r²SCAN predicts that NaLi3Ce2Se6 (space group No. 12) has a calculated bandgap of 0.71 eV.
HSE predicts that Al3AsSb2 (space group No. 44) (external pressure of 6 GPa) has a calculated bandgap of 1.51 eV.
LAK gives MgZnGe2As4 (space group No. 82) a calculated bandgap of 0.91 eV.
HSE gives cubic double perovskite Ba2ZnWO6 a calculated bandgap of 4.51 eV.